Simulation summary

r2SCAN meta-GGA gives monoclinic Sr<sub>2</sub>Pt<sub>2</sub>Al (C2/c) a volume of the conventional unit cell (20 atoms) of 475.2 Å³.